Calculations on In4Al3NAs6 in R3m with PET-OMat-S (machine-learned potential) yield a volume of the unit cell (hexagonal axes) of 1046 Å³ and a number of atoms in the cell of 42.
With DFT (r2SCAN), we obtain for triclinic Ta2Nb2SiP7 in #1 a volume of the unit cell (12 atoms) of 193.4 Å³.
Calculations on orthorhombic RbNpSbO6 in #74 with DFT (r2SCAN) yield a volume of the unit cell (36 atoms) of 608.0 Å³ and a volume per atom of 16.89 Å³.
Calculations on orthorhombic NiGe with DFT (PBEsol) yield a volume of the unit cell (8 atoms) of 107.7 Å³ and a volume per atom of 13.46 Å³.
With DFT (r2SCAN), we obtain for monoclinic Ca2La3Rh2 in #12 a volume of the unit cell (Z = 2) of 426.6 Å³.
Calculations on tetragonal Sc5SiS4 in #87 with DFT (r2SCAN) yield a volume of the unit cell of 366.0 Å³ and a number of atoms in the cell of 20.
With DFT (r2SCAN), we obtain for orthorhombic ordered NbMoGe1.5Si2.5 in #38 a volume of the unit cell of 350.4 Å³ and a number of atoms in the cell of 24.
Calculations on Fe2Co3 in I4/mmm with DFT-LDA yield a volume of the unit cell (Z = 2) of 104.8 Å³.
Calculations on orthorhombic Pb3O4 in #55 with DFT (PBEsol) yield a volume of the unit cell of 231.7 Å³, a number of formula units Z of 2 and a volume per atom of 16.55 Å³.
Calculations on monoclinic Ti2GeO6 in #5 with MACE-MPA-0 (machine-learned potential) yield a volume of the unit cell (18 atoms) of 327.2 Å³.
Calculations on trigonal ordered CdS0.5Se0.5 in #156 with DFT (r2SCAN) yield a volume of the unit cell (4 atoms) of 108.6 Å³.
With DFT (r2SCAN), we obtain for orthorhombic Mg2ZnSi in #38 a volume of the unit cell of 149.9 Å³, a number of formula units Z of 2 and a volume per atom of 18.74 Å³.
With MACE-MPA-0 (machine-learned potential), we obtain for Zr2Li3Ga in Fmmm a volume of the unit cell of 847.7 Å³ and a number of formula units Z of 8.
With PET-OMat-S (machine-learned potential), we obtain for cubic LiRh2Sn in #225 a volume of the unit cell of 238.3 Å³ and a number of atoms in the cell of 16.
With DFT (PBE), we obtain for GdCuAs2 in P4/nmm a volume of the unit cell of 154.0 Å³, a number of atoms in the cell of 8 and a volume per atom of 19.26 Å³.
Calculations on tetragonal TiW2Al in #123 with PET-OMAD-S (machine-learned potential) yield a volume of the unit cell (Z = 1) of 61.54 Å³.